DFT results

Task: estimate the DFT (r2SCAN) result for NScTi in Cmmm.
Answer: total spin moment 0.00 μB/formula unit

Task: estimate the r²SCAN+rVV10 result for Se$_{4}$TiV in C2/m.
Answer: net moment 1.19 μB per formula unit

Q: What does hybrid DFT (HSE06) give for Be2TeSe in P-4m2?
A: The total magnetic moment is 0.00 μB/formula unit.

Q: What does sX-LDA give for FeS$_{4}$V$_{2}$ in C2/m (remark: other calculations of this phase find no net moment)?
A: The total magnetic moment per formula unit is 4.00 μB.

Q: What does DFT (r2SCAN) give for Bi$_{3}$Eu in P4/mmm?
A: The net magnetic moment is 0.00 μB per formula unit.

Q: What does DFT (PBEsol) give for Bi$_{2}$Pt$_{3}$Se$_{2}$ in I2$_{1}$3?
A: The net moment is 0.00 μB/formula unit.

Q: What does DFT (r2SCAN) give for Na3Sr2CaIn3O9 in C2?
A: The net magnetic moment is 0.00 μB/formula unit.

Q: What does DFT (r2SCAN) give for NSb$_{2}$Ti$_{4}$ in I4/mmm?
A: The magnetic moment per formula unit is 0.00 μB.

Task: estimate the DFT (r2SCAN) result for La2CdAs4 in P21.
Answer: magnetic moment per formula unit 0.00 μB

Task: estimate the DFT (r2SCAN) result for K$_{4}$O$_{3}$Zn in P-1.
Answer: net moment 0.00 μB per formula unit

Task: estimate the hybrid DFT (HSE06) result for Ba$_{3}$O$_{6}$W in R-3.
Answer: magnetic moment 0.00 μB per formula unit

Q: What does PBE0 give for CaO$_{4}$Sc$_{2}$ in Cmcm?
A: The total spin moment is 0.00 μB/formula unit.